Simulation summary

PrAgO (space group P4/nmm, #129)
functional: r²SCAN
remark: another spin order may be lower
net moment: 1.99 μB/formula unit

Th2In (space group I4/mcm, #140)
functional: r²SCAN
net moment: 0.00 μB/formula unit

rhombohedral BiFeO3
functional: LAK
remark: in its own antiferromagnetic order
net moment: 0.00 μB/formula unit

FeAuNi (space group I4mm)
functional: SCAN+rVV10
remark: another spin order may be lower
net moment: 3.79 μB/formula unit